compound & symmetry & system & method & real part of the refractive index at 589 nm (provided the direct gap exceeds the photon energy) & birefringence Δn at 589 nm for a photon energy below the direct gap \\
\hline
cubic Rb₂SBr₆ & Fm3̄m, no. 225 & gap: HSE06, wavelength: 589, thickness: 500 & r²SCAN+rVV10 with independent particles and HSE06's gap, at 589 nm & 2.95 & 0.000 \\